Calculated properties

B1 P2 Ti6 (#189) | r2SCAN | 11 component of the elastic stiffness tensor in Voigt notation 339 GPa | 12 component of the elastic stiffness tensor in Voigt notation 99.0 GPa | 13 component of the elastic stiffness tensor in Voigt notation 95.6 GPa | 33 component of the elastic stiffness tensor in Voigt notation 276 GPa | 44 component of the elastic stiffness tensor in Voigt notation 129 GPa
Co3Ni (Pmmn) | TASK | net magnetic moment μ 1.5 Bohr magnetons per atom
potassium sodium lead chloride KNaPb2Cl6 (#146) | HSE06 | calculated band gap E_g 4.3 eV
strontium calcium bromide Sr2CaBr6 (#136) | r2SCAN + SOC | spin splitting ΔE_VB 0.00 meV | k-linear spin-splitting coefficient of the valence band 0.00 eV Å | conduction-band spin splitting Δ_c 0.00 meV | spin-splitting coefficient α_CB 0.00 eV Å
Mg1 Se3 Te1 Zn3 (#6), keeping the CdZn3TeSe3 lattice | PET-MAD-S 1.6 (machine-learned potential) | lowest zone-center optical phonon frequency (negative if imaginary) 54.71 cm⁻¹
Mg2Rh5BeB2 (P4/mbm) | r2SCAN | B_0 200 GPa
Fe2Pt3Ag intermetallic (#123) | r2SCAN | average QTAIM charge of Fe 0.84 e | average QTAIM charge of Pt -0.63 e | average QTAIM charge of Ag 0.20 e
Sc2Pd3Al9 intermetallic (#15) | r2SCAN | nearest-neighbour Pd–Al distance 2.49 Å | nearest-neighbour Sc–Al distance 2.95 Å